Cs2Ag2HfTe4 (space group C222); r2SCAN+rVV10; electron effective mass for density of states calculations: 0.55 m_0; effective DOS N$_{c}$ (T = 300 K): 1e+19 per cm³; ΔE to next CB: 0.62 eV; hole eff. mass: 0.83 m_0; m*$_{DOS}$,h: 0.89 m_0; effective valence band density of states (300 K): 2.1e+19 per cm³
Ge$_{2}$SiSe$_{4}$ (space group P2$_{1}$/c, no. 14); r2SCAN+rVV10 shifted to the HSE06 gap; refractive index in the long-wavelength limit: 2.95; ε$_{inf}$: 8.73; index of refraction n for 589 nm light: 3.38; long-wavelength birefringence: 0.287; birefringence Δn at 589 nm: 0.430; photon energy hν at the 1 per micron onset of direct absorption: 2.28 eV
YbFe$_{2}$Ge$_{2}$ (space group I4/mmm, no. 139); r²SCAN; ε$_{1}$ at 633 nm: 0.89; ε″(633 nm): 16
CoMnAlO$_{4}$ (space group P4$_{1}$22, no. 91), temp. 600 K; r2SCAN+U; ω at 50% κ$_{ph}$ accumulation (100 nm grains): 98 cm-1; ω at 90% κ$_{ph}$ accumulation (100 nm grains): 225 cm-1
K$_{4}$LiCuAsBi (space group Cm, no. 8); LC-ωPBE; calculated band-gap energy: 5.26 eV
selenious anhydride (space group P4$_{2}$/mbc, no. 135), (100) surface, terminated by O over SeO$_{2}$; r2SCAN+rVV10; surface relaxation Δz of the outer O atoms (relative to the slab center, outward positive): 0.11 angstrom
zinc gallium sulfide (space group P$\bar{4}$2m, no. 111); r²SCAN; ε$_{inf}$: 5.55; lowest Γ-point optical vibrational wavenumber: 99 cm-1; maximum zone-center phonon frequency with LO-TO splitting: 392 cm-1; average frequency of the IR-active modes: 205 cm-1
RaSrZrSnO$_{6}$ (space group F$\bar{4}$3m, no. 216), 119Sn Mössbauer parameters; r²SCAN; δ(Sn) relative to CaSnO$_{3}$ or SnO$_{2}$: 0.05 mm/s; tin quadrupole splitting Δ: 0.00 mm/s